Computed values

Within r2SCAN+rVV10, HfMgAc2Te6 (P2_1/c, #14) is found to have a formation energy from the elements of -1.45 eV atom⁻¹.